DFT results

When InScAl$_{4}$N$_{6}$ in Cm is calculated with PBEsol, the cell volume (Z = 2) is 283.1 Å³.
When Li$_{4}$TiCO$_{6}$ in C2 is calculated with r2SCAN, the unit cell volume (Z = 2) is 238.2 Å³.
We ran r²SCAN+rVV10 on In2Ga2AlAs5 in I-4m2 and found that its unit cell volume is 493.5 Å³ and its number of atoms in the cell is 20.
We ran r2SCAN on SrCu$_{2}$GeS$_{4}$ in I222 and found that its unit cell volume (16 atoms) is 337.0 Å³.
When Co$_{2}$ZrSi$_{2}$ in I4/mmm is calculated with SevenNet-l3i5 (machine-learned potential), the unit cell volume (Z = 2) is 135.8 Å³.
We ran PBEsol on Co$_{2}$FeSi in P4/mmm and found that its cell volume (Z = 1) is 42.21 Å³.
When KAcCl$_{4}$ in R$\bar{3}$m is calculated with r2SCAN, the volume of the conventional unit cell (hexagonal axes) is 570.3 Å³ and the number of formula units Z is 3.
We ran r2SCAN on Tb$_{9}$Er$_{9}$CrFe$_{2}$Te$_{6}$ in P$\bar{6}$2m and found that its cell volume is 721.7 Å³ and its number of atoms in the cell is 27.
We ran PBEsol on PtCoAl in P6$_{3}$/mmc and found that its cell volume (Z = 2) is 76.93 Å³.
We ran r2SCAN on MgScIrPb in F-43m and found that its cell volume (Z = 4) is 296.7 Å³.
When Pb2MgTeO6 in Fm-3m is calculated with r²SCAN+rVV10, the cell volume (40 atoms) is 503.6 Å³.
When CaPtWO6 in P312 is calculated with vdW-DF-C09, the unit-cell volume is 115.8 Å³ and the number of atoms in the cell is 9.
We ran PBEsol on KAuF$_{6}$ in R$\bar{3}$m and found that its cell volume V (hexagonal axes, Z = 3) is 369.9 Å³.
We ran MACE-MPA-0 (machine-learned potential) on HfSi$_{2}$N$_{4}$ in Pm and found that its volume of the conventional unit cell (Z = 2) is 173.9 Å³.
When GaSbP$_{2}$ in P3m1 is calculated with LDA, the cell volume V (Z = 2) is 185.8 Å³.
When Mg$_{2}$Cd$_{2}$SeTe$_{3}$ in Fmm2 is calculated with PBEsol, the unit cell volume is 1024 Å³, the number of formula units Z is 4 and the volume per atom is 32.00 Å³.
When RbBS$_{3}$ in P2$_{1}$/c is calculated with PBE, the unit cell volume is 501.6 Å³, the number of formula units Z is 4 and the volume per atom is 25.08 Å³.
When Pb2MgI6 in P-31m is calculated with HSE06+D3, the volume of the unit cell (9 atoms) is 375.2 Å³.
When TaRe in Pm$\bar{3}$m is calculated with r2SCAN, the cell volume V (2 atoms) is 32.33 Å³.
We ran r²SCAN+rVV10 on SO$_{3}$ in Ama2 and found that its volume of the conventional unit cell (Z = 4) is 201.0 Å³ and its volume per atom is 12.56 Å³.
We ran r2SCAN on Tb$_{2}$Mg$_{3}$Si$_{3}$O$_{12}$ in I4$_{1}$/acd and found that its volume of the conventional unit cell is 1709 Å³ and its number of formula units Z is 8.
When FePt2Hg in P4/mmm is calculated with SOGGA, the cell volume is 60.69 Å³, the number of atoms in the cell is 4 and the volume per atom is 15.17 Å³.
When TaS$_{4}$ in P4/mcc is calculated with WC, the cell volume is 183.6 Å³, the number of formula units Z is 2 and the volume per atom is 18.36 Å³.
We ran r²SCAN+U+rVV10 on CoSnWO6 in P-31c and found that its unit cell volume (18 atoms) is 205.7 Å³.
When HfSi3C2Ge2 in P3m1 is calculated with rVV10, the volume of the conventional unit cell is 124.4 Å³ and the number of atoms in the cell is 8.
When MoAl$_{5}$ in P6$_{3}$22 is calculated with WC, the unit cell volume is 183.1 Å³, the number of formula units Z is 2 and the volume per atom is 15.25 Å³.
When WAu$_{3}$ in Pmmm is calculated with HSE06, the volume of the conventional unit cell is 67.72 Å³ and the number of formula units Z is 1.
When Hf$_{4}$BN$_{2}$ in R$\bar{3}$m is calculated with r2SCAN, the unit cell volume (hexagonal axes) is 293.6 Å³ and the number of formula units Z is 3.
When Ni$_{2}$MnSe$_{3}$ in P2$_{1}$/m is calculated with r²SCAN+rVV10, the unit cell volume is 226.4 Å³ and the number of formula units Z is 2.
When BiInSe in R$\bar{3}$m is calculated with r²SCAN+rVV10, the unit cell volume (hexagonal axes) is 588.1 Å³ and the number of atoms in the cell is 18.
We ran PBEsol on La$_{2}$Cd$_{3}$Sn$_{3}$ in R$\bar{3}$m and found that its unit-cell volume (hexagonal axes) is 614.2 Å³, its number of formula units Z is 3 and its volume per atom is 25.59 Å³.
When Ga$_{4}$N$_{3}$P in R3m is calculated with r2SCAN, the unit cell volume (hexagonal axes) is 320.0 Å³, the number of formula units Z is 3 and the volume per atom is 13.33 Å³.